Computed values

[DFT-r2SCAN] VNiPt in Cmcm: net moment per formula unit = 0.00 μB
[DFT-PBEsol] ZnRhF6 in R-3: net moment per formula unit = 1.00 μB